MgP2 in P43212 by r2SCAN meta-GGA → S_vib(50 K) 5.1 J/(mol K), S_vib(100 K) 18.9 J/(mol K), S_vib(200 K) 48.0 J/(mol K), S_vib(298 K) 71.4 J/(mol K), S_vib(600 K) 119.4 J/(mol K), S_vib(1000 K) 156.6 J/(mol K)